| Formula | Symmetry | Case | Method | Lattice specific heat Cv at 298 K (harmonic phonons, ML potential) [J/(mol K)] |
|---|---|---|---|---|
| RbLa2CuTeSe3 | Cmcm | element: Cu | a learned potential, harmonic, at constant volume, on a structure that the potential relaxed and DFT didn't | 194.4 |